DFT results

With r²SCAN, we obtain for LiV2F6 (P42/mnm) an average on-site plus induced spin moment μ$_{s}$ per V of 2.5 μ_B.
With r2SCAN+rVV10, we obtain for GaTiSe$_{3}$ (#11) a Ga 4s orbital occupancy per atom of 1.1, a Ga 4s-band center vs. E$_{F}$ (occupied states) of -7.99 eV, a Ga 4p orbital occupancy per atom of 1.7, a Ti 3d orbital occupancy per atom of 2.7, a Ti 3d-band center vs. E$_{F}$ (occupied states) of -2.37 eV and a Se 4p orbital occupancy per atom of 4.5.
With r²SCAN, we obtain for Sr$_{2}$Ni$_{3}$Zn$_{2}$ (#12) an atomic volume of 21 Å³/atom.
With r²SCAN, we obtain for Ce$_{2}$TaWN$_{6}$ (#14) a W 5d orbital occupancy per atom of 3.4, a W 5d-band center vs. E$_{F}$ (occupied states) of -5.10 eV, a N 2p orbital occupancy per atom of 4.0 and a N 2p-band center vs. E$_{F}$ (occupied states) of -3.76 eV.
Calculations on a manganese substitutional on platinum (Mn$_{Pt}$) in platinum tetrafluoride (PtF$_{4}$) (#43) with r2SCAN with HSE06 band edges yield a zero-phonon energy for hole capture at a centre of charge -1 of 2.86 eV, a relaxation energy for hole capture in charge state -1 of 0.51 eV, a mean phonon energy of the q → q + 1 hole-capture transition with q = -1 of 51 meV and an emission maximum assuming radiative hole capture by a center of charge -1 of 2.35 eV.
Calculations on RuIr4Ga5 (P4/mmm) with r²SCAN yield a Ru-4d N(E$_{F}$) per eV per Ru atom of 0.36, an Ir-5d N(E$_{F}$) per eV per Ir atom of 0.21, a Ga-4s N(E$_{F}$) per eV per Ga atom of 0.040 and a Ga-4p N(E$_{F}$) per eV per Ga atom of 0.062.
Calculations on amorphous Al50Si50 oxynitride with 35% N with r2SCAN+rVV10 (remark: a learned potential made the glass; this method failed its lab check; its conductivities tend to be low) yield an AF thermal conductivity at 100 K of 0.505 W/(m K), an AF thermal conductivity at 150 K of 0.785 W/(m K), an AF thermal conductivity at 200 K of 0.993 W/(m K), an AF thermal conductivity at 250 K of 1.15 W/(m K), an AF thermal conductivity at 400 K of 1.41 W/(m K) and an AF thermal conductivity at 500 K of 1.50 W/(m K).
With HSE06+SOC, we obtain for conduction electrons in bismuth selenide (Bi$_{2}$Se$_{3}$) (#12) a peak τ-scaled power factor σS²/τ at 300 K of 3.8 ×10¹⁰ W/(m K² s), a peak τ-scaled power factor σS²/τ at 600 K of 11 ×10¹⁰ W/(m K² s) and a peak τ-scaled power factor σS²/τ at 900 K of 18 ×10¹⁰ W/(m K² s).
With r²SCAN, we obtain for Rb$_{3}$Mn$_{2}$Cl$_{8}$ (#12) a T$_{MFA}$ of 157 K, a Curie–Weiss temperature of 155 K and an energy span of the magnon dispersion of 33 meV.
Calculations on K$_{3}$Pd$_{2}$O$_{4}$ (#63) with r²SCAN yield a magnetic Curie temperature of 37 K, a T$_{MFA}$ of 190 K, a Curie–Weiss temperature of 174 K and an energy span of the magnon dispersion of 395 meV.
With r2SCAN+U, we obtain for BaTm$_{2}$CoO$_{5}$ (#62) an EFG V$_{zz}$ (Ba) of 10.3 ×10²¹ V/m², a Ba quadrupolar asymmetry parameter η$_{Q}$ of 0.18, a magnitude of C$_{Q}$(Ba) of 58.8 MHz, a highest NQR transition frequency for Ba of 29.5 MHz, an EFG V$_{zz}$ (Co) of 10.1 ×10²¹ V/m² and a Co quadrupolar asymmetry parameter η$_{Q}$ of 0.51.
Calculations on ordered HgSe$_{0.75}$S$_{0.25}$ (#31) with r2SCAN+SOC (remark: The undoped crystal's own electrons and holes change the coefficient by 10 μV/K or more up to 10¹⁹ per cm³ at 300 K, up to 10²⁰ at 600 K and up to 10²⁰ at 900 K, and the second set's often at heavier doping and lower temperature too. Those values, of which some even have their sign reversed, hang on the gap, and on giving electrons and holes the same relaxation time. r2SCAN usually makes a gap too narrow. HSE06 gives these bands a gap of 0.01 eV) yield an undoped electrical conductivity over relaxation time at 300 K of 0.77 ×10¹⁸ per Ω m s, an undoped electrical conductivity over relaxation time at 600 K of 2.1 ×10¹⁸ per Ω m s and an undoped electrical conductivity over relaxation time at 900 K of 3.7 ×10¹⁸ per Ω m s.
Calculations on Cs2(PF6)I (R-3m) with r²SCAN yield a ΔE$_{f}$ of -2.8 eV per atom.
Calculations on Sc$_{5}$ZrAu$_{6}$ (#71) with r²SCAN yield an EFG V$_{zz}$ (Zr) of -2.10 ×10²¹ V/m², a magnitude of C$_{Q}$(Zr) of 8.94 MHz and a highest NQR transition frequency for Zr of 2.62 MHz.
With r2SCAN+rVV10, we obtain for the Ti$_{3}$Ru$_{3}$AsP$_{2}$(20$\bar{2}$1) surface (#189) a surface formation energy of 2.1 J/m².
Calculations on NbPt2 (Immm) (+3% shear strain between [100] and [001]) with HSE yield a lowest ω$_{opt}$(Γ) (< 0 if imaginary) of 107.2 cm⁻¹.
Calculations on BeCr2O4 (Pnma) with HSE yield a computed E$_{g}$^dir of 4.64 eV.
Calculations on holes in Ba2GeAs2 (P21/c) with r2SCAN+SOC (remark: The undoped crystal's own electrons and holes change the coefficient by 10 μV/K or more up to 10¹⁸ per cm³ at 600 K and up to 10¹⁹ at 900 K, and the second set's often at heavier doping and lower temperature too. Those values, of which some even have their sign reversed, hang on the gap, and on giving electrons and holes the same relaxation time. r2SCAN usually makes a gap too narrow. HSE06 gives these bands a gap of 0.91 eV) yield a max. power factor/τ (Seebeck magnitude ≥ 100 μV/K, T = 300 K) of 4.3 ×10¹⁰ W/(m K² s).
With r2SCAN with HSE06 band edges, we obtain for an oxygen vacancy (V$_{O}$) in quartz (silica) (#154) (defect formation energy minimized over growth conditions) (remark: further charges may be stable) a defect formation energy at mid-gap of 1.08 eV.
Calculations on Hg2ZnSe2S (Cmc21) with HSE yield a computed bandgap energy of 0.8 eV.
Calculations on CuMgPtSb (#216) with GGA-PBEsol yield a lowest ω$_{opt}$(Γ) (< 0 if imaginary) of 60.77 cm⁻¹.
Calculations on a copper substitutional on lithium (Cu$_{Li}$) in Li$_{4}$SeO$_{5}$ (#15) (8f (0.11, 0.17, 0.44), growth conditions giving the lowest defect formation energy) with r2SCAN with HSE06 band edges yield an E$_{f}$(q = +1, E$_{F}$ = E$_{VBM}$) of -0.60 eV, an E$_{f}$(q = 0, E$_{F}$ = E$_{VBM}$) of 1.91 eV, an E$_{f}$(q = -1, E$_{F}$ = E$_{VBM}$) of 6.21 eV and an E$_{f}$(q = -2, E$_{F}$ = E$_{VBM}$) of 10.36 eV.
Calculations on amorphous Sc0.7Hf0.3O1.41N0.16 on GaN with dielectric-dependent PBE0 (remark: a learned potential made the glass) yield a computed band-gap energy of the gate insulator of 4.920 eV.
With Boltzmann equation in r2SCAN+rVV10, we obtain for TlBS$_{2}$ (#166) a ratio of coherence conductivity κ$_{c}$ to total lattice thermal conductivity κ$_{L}$ at 300 K (BTE with the r2SCAN functional) of 23.00 %, a max/min LTC anisotropy at 300 K (DFT-r2SCAN + BTE) of 2.93, a smallest principal value of the lattice thermal conductivity tensor at 300 K from the Boltzmann transport equation with r²SCAN of 0.46 W/(m K), a mean phonon Γ/ω at 300 K (r2SCAN BTE) of 2.70 % and an average κ$_{lat}$ (r2SCAN+vdW, 300 K) of 1 W/(m K).